DFT results

Ag6MnF12 in R-3 | r2SCAN meta-GGA | formation energy: -1.66 eV/atom
ZnAuAgSiS4 in I-4 | GW (G0W0@HSE06) | calculated band gap: 2.17 eV
V2Pd9Pt in P4/mmm | r2SCAN meta-GGA | largest spin moment within a sphere: 1.63 μB
Mn2TaTiGe2 in P-62m, double counting: fixed, bands: r2scan, kelvin: 600 | r²SCAN+DMFT at 600 K with a fixed double counting | magnetic ions' share of the states at the poorer edge of the gap by DMFT, taken as 0 if there is no gap or a wide band sets it: 0.00 %
VTi2C3 in P-3m1 | r2SCAN meta-GGA | shear modulus: 211 GPa | Young's modulus: 507 GPa
LiKSiP2 in C2/m | r2SCAN meta-GGA | electron effective mass: 0.32 m_e
ZnMgSe2 in P-4m2 | r²SCAN+rVV10 | mean linear thermal expansion at 300 K: 6.2 ppm/K | mean linear thermal expansion from 300 to 1000 K: 6.9 ppm/K | fully quasi harmonic thermal expansion at 300 K: 6.4 ppm/K | mean Gruneisen parameter at 300 K: 0.68 | thermal pressure at 300 K: 1.1 MPa/K | zero point swelling: 0.44 % of volume
Bi2GaS4Cl in C2/m | r²SCAN+rVV10 | formation energy: -0.67 eV/atom
Sn2BaF11 in Cmmm | r2SCAN meta-GGA | energy above hull: 51 meV/atom | cohesive energy: 4.12 eV/atom | density: 3.66 g/cm³ | formation energy with spin-orbit coupling: -2.811 eV/atom
Sn3IrS in C2/c | r²SCAN shifted to the HSE06 gap | calculated onset above band gap: 0.51 eV | onset of direct absorption at 10 per μm: 1.31 eV | direct absorption at 589 nm: 41 per μm | efficiency of an ideal solar cell 0.5 μm thick by direct absorption: 9.8 %
AlAg2BTe4 in I-4 | DFT (PBEsol) | density: 5.957 g/cm³ | mean distance to the nearest neighbour: 2.442 Å | lattice constant a: 6.114 Å | lattice constant c: 11.39 Å | mean distance from Te to its nearest neighbour: 2.283 Å
pyroxene CoSrGe2O6 | r²SCAN+U | gap slope with pressure: -1.0 meV/GPa | calculated gap slope with log volume: 0.10 eV | calculated least direct gap slope with log volume: 0.15 eV | log moment slope with log volume: 0.01 | hydrostatic bulk modulus: 108 GPa
Ir4Zr3Li in I4/mmm | r2SCAN meta-GGA | interband ε2 (0.5 eV): 35 | interband ε2 (0.75 eV): 34 | interband ε2 (1 eV): 31 | interband ε2 (1.25 eV): 32 | interband ε2 (1.5 eV): 32 | interband ε2 (2 eV): 19
In2Ir4EuGe4 in I-42m, T/K = 600 | r2SCAN meta-GGA | median free path (heat carriers): 27 nm | median speed (heat carriers): 2.4 km/s | median lifetime (heat carriers): 9.2 ps
AgTe3 in Im-3m | vdW-DF-cx | formation energy: 0.00 eV/atom
VZnO3F in P2_1/m, CB electrons | r²SCAN+SOC (remark: The electrons are so heavy that they may hop rather than move in bands, which the calculation assumes) | highest power factor over relaxation time (300 K): 9.1 ×10¹⁰ W/(m K² s) | highest power factor over relaxation time (600 K): 20 ×10¹⁰ W/(m K² s) | highest power factor over relaxation time (900 K): 22 ×10¹⁰ W/(m K² s)